Computed values

r²SCAN+rVV10 predicts that LaCrSb3 [Pbcm, no. 57] has an energy above hull of 25 meV/atom, a cohesive energy of 3.93 eV/atom, a states at Fermi level of 0.43 per eV per atom, an unenhanced Sommerfeld coefficient of 5.05 mJ/(mol K²), a density of 7.13 g/cm³ and a formation energy with spin-orbit coupling of -0.662 eV/atom. r2SCAN predicts that Hf4PN3 [P63/mmc, no. 194] has an energy above hull of 98 meV/atom, a cohesive energy of 7.10 eV/atom, a states at Fermi level of 0.17 per eV per atom, an unenhanced Sommerfeld coefficient of 3.20 mJ/(mol K²), a density of 12.55 g/cm³ and a formation energy with spin-orbit coupling of -1.695 eV/atom. r2SCAN gives Sr2MgZn [P4/mmm, no. 123] an energy above hull of 75 meV/atom, a cohesive energy of 1.76 eV/atom, a states at Fermi level of 0.80 per eV per atom, an unenhanced Sommerfeld coefficient of 7.56 mJ/(mol K²) and a density of 3.33 g/cm³. r2SCAN predicts that CaPtN [P42/mmc, no. 131] has an energy above hull of 0.0 meV/atom, a cohesive energy of 5.03 eV/atom, a states at Fermi level of 0.29 per eV per atom, an unenhanced Sommerfeld coefficient of 2.07 mJ/(mol K²), a density of 8.21 g/cm³ and a formation energy with spin-orbit coupling of -0.828 eV/atom.